DFT results

[r2SCAN+rVV10] cubic Ba₃BiO (Pm-3m, cubic): energy above hull = 25 meV/atom, cohesive energy = 4.17 eV/atom, states at Fermi level = 0.53 per eV per atom, unenhanced Sommerfeld coefficient = 6.30 mJ/(mol K²), density = 6.67 g/cm³, formation energy with spin-orbit coupling = -1.741 eV/atom
[r2SCAN] hexagonal Zr₃RhPt₂Al₃ (P-62m, hexagonal): energy above hull = 0.0 meV/atom, cohesive energy = 6.03 eV/atom, states at Fermi level = 0.48 per eV per atom, unenhanced Sommerfeld coefficient = 10.17 mJ/(mol K²), density = 8.90 g/cm³, formation energy with spin-orbit coupling = -1.072 eV/atom
[PBEsol+DMFT] CoAuSn (I4/mmm): electronic heat capacity coefficient γ = 9.366 mJ/(mol K²)
[PBEsol+DMFT] Cu3Au-type NbIr₃, +1% [110] uniaxial strain: electronic heat capacity coefficient γ = 3.540 mJ/(mol K²)
[r2SCAN] orthorhombic Ca₃YIn₂ (Pmc2₁, orthorhombic): energy above hull = 23 meV/atom, cohesive energy = 3.00 eV/atom, states at Fermi level = 0.75 per eV per atom, unenhanced Sommerfeld coefficient = 10.62 mJ/(mol K²), density = 3.93 g/cm³
[r2SCAN] tetragonal Ba₂MgGa₃Sn₄ (P-4m2, tetragonal): energy above hull = 47 meV/atom, cohesive energy = 3.18 eV/atom, states at Fermi level = 0.28 per eV per atom, unenhanced Sommerfeld coefficient = 6.7 mJ/(mol K²), density = 5.86 g/cm³, formation energy with spin-orbit coupling = -0.446 eV/atom
[r2SCAN+U] tetragonal SnNbMoO₆ (P4₂nm, tetragonal): isochoric heat capacity (50 K) = 18.0 J/(mol K), isochoric heat capacity (100 K) = 62.1 J/(mol K), isochoric heat capacity (200 K) = 131.4 J/(mol K), isochoric heat capacity (298 K) = 168.3 J/(mol K), isochoric heat capacity (600 K) = 207.0 J/(mol K), isochoric heat capacity (1000 K) = 217.8 J/(mol K)
[r2SCAN] La2MnPd3Sn4 (P-4m2): energy above hull = 11 meV/atom, cohesive energy = 4.42 eV/atom, states at Fermi level = 0.40 per eV per atom, unenhanced Sommerfeld coefficient = 9.4 mJ/(mol K²), density = 8.14 g/cm³, formation energy with spin-orbit coupling = -0.776 eV/atom
[r2SCAN] tetragonal VNi₉Sb₂ (P4/mmm, tetragonal): energy above hull = 41 meV/atom, cohesive energy = 4.42 eV/atom, states at Fermi level = 0.59 per eV per atom, unenhanced Sommerfeld coefficient = 16.6 mJ/(mol K²), density = 9.46 g/cm³, formation energy with spin-orbit coupling = -0.117 eV/atom
[r2SCAN] orthorhombic Ni₅Pt₆P (Immm, orthorhombic): energy above hull = 93 meV/atom, cohesive energy = 5.20 eV/atom, states at Fermi level = 0.72 per eV per atom, unenhanced Sommerfeld coefficient = 20.3 mJ/(mol K²), density = 15.59 g/cm³, formation energy with spin-orbit coupling = -0.128 eV/atom
[r2SCAN] hexagonal Y₃CoIn₃Ge₂ (P-62m, hexagonal): energy above hull = 28 meV/atom, cohesive energy = 4.22 eV/atom, states at Fermi level = 0.24 per eV per atom, unenhanced Sommerfeld coefficient = 5.04 mJ/(mol K²), density = 6.99 g/cm³
[r2SCAN] trigonal V₂W₆Mo (P-3m1, trigonal): energy above hull = 22 meV/atom, cohesive energy = 7.04 eV/atom, states at Fermi level = 0.40 per eV per atom, unenhanced Sommerfeld coefficient = 8.55 mJ/(mol K²), density = 15.68 g/cm³, formation energy with spin-orbit coupling = -0.057 eV/atom
[r2SCAN] monoclinic BaBiAlO₄ (P2₁/m, monoclinic): vibrational entropy (50 K) = 26.6 J/(mol K), vibrational entropy (100 K) = 65.1 J/(mol K), vibrational entropy (200 K) = 128.8 J/(mol K), vibrational entropy (298 K) = 179.2 J/(mol K), vibrational entropy (600 K) = 284.9 J/(mol K), vibrational entropy (1000 K) = 369.6 J/(mol K)
[r2SCAN] monoclinic UCrP (P2₁/m, monoclinic): energy above hull = 195 meV/atom, cohesive energy = 4.81 eV/atom, states at Fermi level = 0.68 per eV per atom, unenhanced Sommerfeld coefficient = 4.83 mJ/(mol K²), density = 10.99 g/cm³, formation energy with spin-orbit coupling = -0.700 eV/atom
[r2SCAN] rhombohedral Y₈NTe₄S₃ (R-3m, rhombohedral): energy above hull = 75 meV/atom, cohesive energy = 5.30 eV/atom, states at Fermi level = 0.26 per eV per atom, unenhanced Sommerfeld coefficient = 9.9 mJ/(mol K²), density = 5.73 g/cm³, formation energy with spin-orbit coupling = -1.819 eV/atom
[r2SCAN] orthorhombic ZrIn₂ (Pnma, orthorhombic): energy above hull = 11 meV/atom, cohesive energy = 3.89 eV/atom, states at Fermi level = 0.35 per eV per atom, unenhanced Sommerfeld coefficient = 2.46 mJ/(mol K²), density = 7.94 g/cm³